Na4HgP2 [R-3m], Hg self-interstitial (Hg_i); r²SCAN+rVV10 with HSE06 band edges; zero-phonon transition energy for electron capture by the q = +2 defect: 1.23 eV; E_rel (e⁻ capture at q = +2): 0.61 eV; vertical emission energy for radiative electron capture by the +2 state: 0.62 eV; emission bandwidth at 300 K for electron capture by a center of charge +2: 0.42 eV
ordered Hg0.25Zn0.75Se [Pmn21], Se on the Hg site (Se_Hg); r²SCAN+rVV10 with HSE06 band edges (remark: further charges may be stable); zero-phonon line (ZPL) for hole capture at q = -2: 1.36 eV; Franck–Condon relaxation energy on hole trapping by the -2 charge state: 0.47 eV; average phonon energy ⟨ħω⟩ for hole trapping at a defect of charge -2: 15 meV; Huang–Rhys factor S (lower bound, hole capture, q = -2): 32.4; classical activation barrier to radiationless hole capture at a centre of charge -2: 0.41 eV; PL band maximum ħω_max for radiative capture of a VBM hole in charge state -2: 0.88 eV
wurtzite GaAs, As self-interstitial (As_i); r²SCAN with HSE06 band edges; zero-phonon line (ZPL) for hole capture at q = -1: 0.89 eV; Franck–Condon relaxation energy on hole trapping by the -1 charge state: 0.17 eV; PL band maximum ħω_max for radiative capture of a VBM hole in charge state -1: 0.72 eV; FWHM at 300 K of the luminescence from hole capture by a centre of charge -1: 0.23 eV
Rb2SbB3O8 [P21/c], vacant Rb site (Va_Rb), 4e Wyckoff site, (x, y, z) = (0.25, 0.1, 0.02); r²SCAN with HSE06 band edges (remark: further charges may be stable); zero-phonon transition energy for electron capture by the q = 0 defect: 3.96 eV; E_rel (e⁻ capture at q = 0): 1.34 eV; mean phonon energy of the q → q − 1 electron-capture transition with q = 0: 90 meV; classical electron capture barrier for charge state 0: 1.28 eV; vertical emission energy for radiative electron capture by the 0 state: 2.62 eV; emission bandwidth at 300 K for electron capture by a center of charge 0: 0.84 eV
monoclinic double perovskite Sr2CaMoO6, substitutional N on the O site (N_O), 4e Wyckoff site, (x, y, z) = (0.36, 0.23, 0.05); r²SCAN with HSE06 band edges (remark: further charges may be stable); zero-phonon transition energy for electron capture by the q = 0 defect: 2.03 eV; E_rel (e⁻ capture at q = 0): 1.52 eV; mean phonon energy of the q → q − 1 electron-capture transition with q = 0: 49 meV; HR factor S, lower limit (e⁻ capture, charge state 0): 30.9; classical electron capture barrier for charge state 0: 0.04 eV
BaSbO(BO3) [Pnma], vacant O site (Va_O), on the 4c site with fractional coordinates (0.41, 0.25, 0.58); r²SCAN with HSE06 band edges (remark: further charges may be stable); zero-phonon transition energy for electron capture by the q = +1 defect: 2.54 eV; E_rel (e⁻ capture at q = +1): 0.97 eV; mean phonon energy of the q → q − 1 electron-capture transition with q = +1: 62 meV; HR factor S, lower limit (e⁻ capture, charge state +1): 15.8; classical electron capture barrier for charge state +1: 0.63 eV; vertical emission energy for radiative electron capture by the +1 state: 1.57 eV
BaPtCl6 [C2/c], substitutional Na on the Ba site (Na_Ba); r²SCAN+rVV10 with HSE06 band edges (remark: further charges may be stable); zero-phonon transition energy for electron capture by the q = 0 defect: 2.04 eV; E_rel (e⁻ capture at q = 0): 0.74 eV; mean phonon energy of the q → q − 1 electron-capture transition with q = 0: 15 meV; HR factor S, lower limit (e⁻ capture, charge state 0): 48.9; classical electron capture barrier for charge state 0: 0.57 eV; vertical emission energy for radiative electron capture by the 0 state: 1.30 eV
ZnGa2Se4 [P-42m], Se self-interstitial (Se_i); r²SCAN with HSE06 band edges (remark: further charges may be stable); zero-phonon transition energy for electron capture by the q = +2 defect: 1.53 eV; E_rel (e⁻ capture at q = +2): 1.13 eV
orthorhombic Bi2WO6 [Pca21], Bi self-interstitial (Bi_i); r²SCAN with HSE06 band edges (remark: further charges may be stable); zero-phonon transition energy for electron capture by the q = +5 defect: 2.01 eV; E_rel (e⁻ capture at q = +5): 0.86 eV; mean phonon energy of the q → q − 1 electron-capture transition with q = +5: 61 meV; emission bandwidth at 300 K for electron capture by a center of charge +5: 0.59 eV
CsNa8B21O36 [I-4], vacant Cs site (Va_Cs); r²SCAN with HSE06 band edges (remark: further charges may be stable); zero-phonon transition energy for electron capture by the q = 0 defect: 4.43 eV; E_rel (e⁻ capture at q = 0): 1.67 eV; mean phonon energy of the q → q − 1 electron-capture transition with q = 0: 115 meV; classical electron capture barrier for charge state 0: 1.14 eV; vertical emission energy for radiative electron capture by the 0 state: 2.76 eV; emission bandwidth at 300 K for electron capture by a center of charge 0: 1.04 eV
γ-Y2Si2O7 [P21/c], As on Si's site; r²SCAN with HSE06 band edges; zero-phonon line (ZPL) for hole capture at q = -1: 3.44 eV; Franck–Condon relaxation energy on hole trapping by the -1 charge state: 1.57 eV; average phonon energy ⟨ħω⟩ for hole trapping at a defect of charge -1: 61 meV; Huang–Rhys factor S (lower bound, hole capture, q = -1): 25.8; classical activation barrier to radiationless hole capture at a centre of charge -1: 0.56 eV; PL band maximum ħω_max for radiative capture of a VBM hole in charge state -1: 1.87 eV
Lu5GaS9 [P-1], Lu on the Ga site (Lu_Ga); r²SCAN with HSE06 band edges; zero-phonon transition energy for electron capture by the q = +1 defect: 1.89 eV; E_rel (e⁻ capture at q = +1): 0.63 eV; vertical emission energy for radiative electron capture by the +1 state: 1.26 eV; emission bandwidth at 300 K for electron capture by a center of charge +1: 0.44 eV
Li4WO5 [P-1], vacant Li site (Va_Li), Wyck. 1f, x/a = 0.5, y/b = 0, z/c = 0.5; r²SCAN with HSE06 band edges; zero-phonon transition energy for electron capture by the q = 0 defect: 3.74 eV; E_rel (e⁻ capture at q = 0): 1.62 eV; mean phonon energy of the q → q − 1 electron-capture transition with q = 0: 57 meV; HR factor S, lower limit (e⁻ capture, charge state 0): 28.4; classical electron capture barrier for charge state 0: 0.69 eV; vertical emission energy for radiative electron capture by the 0 state: 2.11 eV
YBiO3 [R3c], substitutional Fe on the Y site (Fe_Y); r²SCAN with HSE06 band edges (remark: further charges may be stable); zero-phonon line (ZPL) for hole capture at q = -1: 2.96 eV; Franck–Condon relaxation energy on hole trapping by the -1 charge state: 1.50 eV; average phonon energy ⟨ħω⟩ for hole trapping at a defect of charge -1: 35 meV; Huang–Rhys factor S (lower bound, hole capture, q = -1): 43.2; PL band maximum ħω_max for radiative capture of a VBM hole in charge state -1: 1.46 eV
β-Ga2O3, interstitial Ag (Ag_i); HSE06; zero-phonon transition energy for electron capture by the q = +2 defect: 3.26 eV; E_rel (e⁻ capture at q = +2): 0.87 eV; vertical emission energy for radiative electron capture by the +2 state: 2.40 eV; emission bandwidth at 300 K for electron capture by a center of charge +2: 0.62 eV
ordered Hg0.5Zn0.5Te [P-4m2], Te self-interstitial (Te_i); r²SCAN+rVV10 with HSE06 band edges; zero-phonon transition energy for electron capture by the q = +1 defect: 0.62 eV; E_rel (e⁻ capture at q = +1): 0.18 eV; mean phonon energy of the q → q − 1 electron-capture transition with q = +1: 17 meV; HR factor S, lower limit (e⁻ capture, charge state +1): 10.5; classical electron capture barrier for charge state +1: 0.28 eV; vertical emission energy for radiative electron capture by the +1 state: 0.45 eV
Sr2TeF2 [I4/mmm], F on the Te site (F_Te); r²SCAN with HSE06 band edges; zero-phonon line (ZPL) for hole capture at q = 0: 2.22 eV; Franck–Condon relaxation energy on hole trapping by the 0 charge state: 0.73 eV; average phonon energy ⟨ħω⟩ for hole trapping at a defect of charge 0: 25 meV; Huang–Rhys factor S (lower bound, hole capture, q = 0): 28.6; classical activation barrier to radiationless hole capture at a centre of charge 0: 0.76 eV; PL band maximum ħω_max for radiative capture of a VBM hole in charge state 0: 1.49 eV
Ba2LaTaO6 [P21/c], K on Ba's site; r²SCAN with HSE06 band edges; zero-phonon transition energy for electron capture by the q = 0 defect: 4.19 eV; E_rel (e⁻ capture at q = 0): 1.40 eV; mean phonon energy of the q → q − 1 electron-capture transition with q = 0: 53 meV; HR factor S, lower limit (e⁻ capture, charge state 0): 26.5; classical electron capture barrier for charge state 0: 1.39 eV; vertical emission energy for radiative electron capture by the 0 state: 2.79 eV
ordered Hf0.5Zr0.5O2 [Cmmm], substitutional C on the Zr site (C_Zr); r²SCAN with HSE06 band edges; zero-phonon transition energy for electron capture by the q = +4 defect: 4.29 eV; E_rel (e⁻ capture at q = +4): 3.32 eV; mean phonon energy of the q → q − 1 electron-capture transition with q = +4: 36 meV; HR factor S, lower limit (e⁻ capture, charge state +4): 92.4; classical electron capture barrier for charge state +4: 0.07 eV
Ti2Ni2AlBi [I-42d], vacant Ni site (Va_Ni); r²SCAN with HSE06 band edges; zero-phonon transition energy for electron capture by the q = +1 defect: 0.33 eV; E_rel (e⁻ capture at q = +1): 0.11 eV; mean phonon energy of the q → q − 1 electron-capture transition with q = +1: 25 meV; HR factor S, lower limit (e⁻ capture, charge state +1): 4.5; classical electron capture barrier for charge state +1: 0.11 eV; vertical emission energy for radiative electron capture by the +1 state: 0.22 eV
GaO [P41212], vacant O site (Va_O); r²SCAN with HSE06 band edges; zero-phonon transition energy for electron capture by the q = +2 defect: 3.20 eV; E_rel (e⁻ capture at q = +2): 1.44 eV; mean phonon energy of the q → q − 1 electron-capture transition with q = +2: 28 meV; HR factor S, lower limit (e⁻ capture, charge state +2): 51.2; classical electron capture barrier for charge state +2: 0.54 eV; vertical emission energy for radiative electron capture by the +2 state: 1.76 eV
CaMgSe2 [R-3m], substitutional Pr on the Ca site (Pr_Ca); r²SCAN with HSE06 band edges (remark: further charges may be stable); zero-phonon line (ZPL) for hole capture at q = 0: 2.77 eV; Franck–Condon relaxation energy on hole trapping by the 0 charge state: 0.35 eV; average phonon energy ⟨ħω⟩ for hole trapping at a defect of charge 0: 27 meV; Huang–Rhys factor S (lower bound, hole capture, q = 0): 12.9; classical activation barrier to radiationless hole capture at a centre of charge 0: 4.16 eV; PL band maximum ħω_max for radiative capture of a VBM hole in charge state 0: 2.41 eV
RbBiCr4O14 [P21/c], substitutional Sn on the Bi site (Sn_Bi); r²SCAN with HSE06 band edges; zero-phonon line (ZPL) for hole capture at q = -1: 2.81 eV; Franck–Condon relaxation energy on hole trapping by the -1 charge state: 0.85 eV; average phonon energy ⟨ħω⟩ for hole trapping at a defect of charge -1: 50 meV; Huang–Rhys factor S (lower bound, hole capture, q = -1): 17.0; PL band maximum ħω_max for radiative capture of a VBM hole in charge state -1: 1.96 eV
ordered Mg0.25Cd0.25Zn0.5Te [I-42m], vacant Te site (Va_Te); r²SCAN+rVV10 with HSE06 band edges; zero-phonon transition energy for electron capture by the q = +2 defect: 1.15 eV; classical electron capture barrier for charge state +2: 0.01 eV
Y4Zr3O12 [P-1], O self-interstitial (O_i); r²SCAN with HSE06 band edges; zero-phonon transition energy for electron capture by the q = +1 defect: 4.89 eV; E_rel (e⁻ capture at q = +1): 1.09 eV; mean phonon energy of the q → q − 1 electron-capture transition with q = +1: 57 meV; HR factor S, lower limit (e⁻ capture, charge state +1): 19.2; classical electron capture barrier for charge state +1: 3.33 eV; vertical emission energy for radiative electron capture by the +1 state: 3.80 eV
C9H6CrO3 [P21/m], O vacancy, site 4f at 0.43 0.06 0.28; r²SCAN+rVV10 with HSE06 band edges; zero-phonon line (ZPL) for hole capture at q = -1: 3.72 eV; Franck–Condon relaxation energy on hole trapping by the -1 charge state: 0.94 eV; average phonon energy ⟨ħω⟩ for hole trapping at a defect of charge -1: 64 meV; classical activation barrier to radiationless hole capture at a centre of charge -1: 2.04 eV; PL band maximum ħω_max for radiative capture of a VBM hole in charge state -1: 2.78 eV; FWHM at 300 K of the luminescence from hole capture by a centre of charge -1: 0.63 eV
C20H4F10O6 [P21/c], S on F's site, site 4e at 0.46 0.09 0.85; r²SCAN+rVV10 with HSE06 band edges; zero-phonon line (ZPL) for hole capture at q = -1: 2.58 eV; Franck–Condon relaxation energy on hole trapping by the -1 charge state: 0.22 eV; average phonon energy ⟨ħω⟩ for hole trapping at a defect of charge -1: 131 meV; classical activation barrier to radiationless hole capture at a centre of charge -1: 6.28 eV; PL band maximum ħω_max for radiative capture of a VBM hole in charge state -1: 2.36 eV; FWHM at 300 K of the luminescence from hole capture by a centre of charge -1: 0.40 eV
PdSeO4 [C2/c], N on O's site, site 8f at 0.02 0.23 0.08; r²SCAN with HSE06 band edges; zero-phonon line (ZPL) for hole capture at q = -1: 2.37 eV; Franck–Condon relaxation energy on hole trapping by the -1 charge state: 0.40 eV; average phonon energy ⟨ħω⟩ for hole trapping at a defect of charge -1: 63 meV; Huang–Rhys factor S (lower bound, hole capture, q = -1): 6.3; classical activation barrier to radiationless hole capture at a centre of charge -1: 2.46 eV; PL band maximum ħω_max for radiative capture of a VBM hole in charge state -1: 1.97 eV
CuBeGaSe3 [Cm], vacant Se site (Va_Se), 2a (0.49, 0, 0.73); r²SCAN with HSE06 band edges; zero-phonon line (ZPL) for hole capture at q = -1: 1.23 eV; Franck–Condon relaxation energy on hole trapping by the -1 charge state: 0.35 eV; average phonon energy ⟨ħω⟩ for hole trapping at a defect of charge -1: 24 meV; PL band maximum ħω_max for radiative capture of a VBM hole in charge state -1: 0.88 eV; FWHM at 300 K of the luminescence from hole capture by a centre of charge -1: 0.33 eV
zinc-blende CdTe [F-43m], Cd self-interstitial (Cd_i); HSE06 (remark: further charges may be stable); zero-phonon line (ZPL) for hole capture at q = +1: 1.39 eV; Franck–Condon relaxation energy on hole trapping by the +1 charge state: 0.64 eV; PL band maximum ħω_max for radiative capture of a VBM hole in charge state +1: 0.74 eV; FWHM at 300 K of the luminescence from hole capture by a centre of charge +1: 0.43 eV
β-RbSmMo2O8, substitutional F on the O site (F_O), Wyckoff 8d, x = 0.24, y = 0.41, z = 0.68; r²SCAN with HSE06 band edges; zero-phonon line (ZPL) for hole capture at q = 0: 3.83 eV; Franck–Condon relaxation energy on hole trapping by the 0 charge state: 1.52 eV; average phonon energy ⟨ħω⟩ for hole trapping at a defect of charge 0: 59 meV; classical activation barrier to radiationless hole capture at a centre of charge 0: 0.87 eV; PL band maximum ħω_max for radiative capture of a VBM hole in charge state 0: 2.31 eV; FWHM at 300 K of the luminescence from hole capture by a centre of charge 0: 0.78 eV
TeO2 [Fdd2], substitutional Al on the Te site (Al_Te); r²SCAN with HSE06 band edges (remark: further charges may be stable); zero-phonon line (ZPL) for hole capture at q = -3: 2.95 eV; Franck–Condon relaxation energy on hole trapping by the -3 charge state: 0.96 eV; average phonon energy ⟨ħω⟩ for hole trapping at a defect of charge -3: 44 meV; Huang–Rhys factor S (lower bound, hole capture, q = -3): 21.8; classical activation barrier to radiationless hole capture at a centre of charge -3: 1.04 eV; PL band maximum ħω_max for radiative capture of a VBM hole in charge state -3: 2.00 eV